Calculated properties

Q: What does r²SCAN give for YInSn2 [I4/mmm, No. 139]?
A: The yttrium 4d occupation number per atom is 2.3, the Y 4d-band center vs. EF (occupied states) is -2.47 eV, the indium 5s occupation number per atom is 1.3, the In 5s-band center vs. EF (occupied states) is -5.20 eV, the indium 5p occupation number per atom is 1.8 and the In 5p-band center vs. EF (occupied states) is -3.78 eV.